First-principles data

r2SCAN+rVV10 gives the cubic gallium arsenide (100)/orthorhombic barium zinc oxysulfide (010) interface an ideal work of separation of 0.548 J m-2, a smallest cross-interface atomic separation of 2.62 Å and an interface dipole potential step ΔV of 0.546 eV. r2SCAN+U shifted to the HSE06 gap gives orthorhombic F8Na2NiRh (space group No. 65) a refractive index for 589 nm light polarised parallel to the a-axis of 1.62, a nb(589 nm) of 1.56 and a refractive index nc at 589 nm of 1.62. r2SCAN predicts that trigonal BaGaHSn (space group No. 156) has a dE_g/dP of 103 meV/GPa, a calculated volume deformation potential of the band gap aV of -4.09 eV, a calculated logarithmic volume derivative of the minimum direct bandgap of -4.09 eV and a bulk modulus −V(∂P/∂V) of 39.6 GPa. r2SCAN gives monoclinic ordered Cs0.5K0.5NaTe (space group No. 11) a calculated bandgap energy of 2.5 eV.